{"compound": "orthorhombic Ga₂MgO₄", "space_group": "Cmcm", "method": "r2SCAN0", "unit-cell volume (28 atoms) [Å³]": 256.4, "volume per atom [Å³]": 9.156}
{"compound": "monoclinic Ce₃O₈Zr", "space_group": "C2/c", "method": "DFT (PBEsol)", "unit-cell volume [Å³]": 607.0, "number of formula units Z": 4}
{"compound": "monoclinic Al₂Mg₂MnS₆", "space_group": "C2/m", "method": "r2SCAN meta-GGA", "unit-cell volume [Å³]": 393.1, "number of formula units Z": 2}
{"compound": "trigonal C₆Si₅V", "space_group": "P3m1", "method": "PET-OMat-S (machine-learned potential)", "unit-cell volume [Å³]": 128.2, "number of atoms in the cell": 12}
{"compound": "orthorhombic Cs₂Se₃", "space_group": "Cmc2₁", "method": "r2SCANh", "unit-cell volume (Z = 4) [Å³]": 782.0}
{"compound": "ErPt3", "space_group": "Pm-3m", "method": "vdW-DF2", "unit-cell volume [Å³]": 76.20, "number of atoms in the cell": 4}
{"compound": "Mg4PdAg2Sn", "space_group": "C2/m", "method": "DFT (PBEsol)", "unit-cell volume [Å³]": 293.0, "number of formula units Z": 2, "volume per atom [Å³]": 18.31}
{"compound": "tetragonal FePt₃", "space_group": "I4/mmm", "method": "DFT (PBEsol)", "unit-cell volume (8 atoms) [Å³]": 114.5}
{"compound": "MgSiN2", "space_group": "R3m", "method": "PET-OMAD-S (machine-learned potential)", "unit-cell volume (hexagonal axes) [Å³]": 130.6, "number of formula units Z": 3}
{"compound": "monoclinic Cd₂Hg₂S₅Zn", "space_group": "Cm", "method": "revPBE0", "unit-cell volume (20 atoms) [Å³]": 497.8, "volume per atom [Å³]": 24.89}
{"compound": "trigonal AlGaSb₂", "space_group": "P3m1", "method": "DFT (PBE)", "unit-cell volume [Å³]": 120.5, "number of atoms in the cell": 4}
{"compound": "triclinic AgIn₁₅La₁₆O₄₈", "space_group": "P1̄", "method": "r2SCANh", "unit-cell volume (Z = 1) [Å³]": 1118}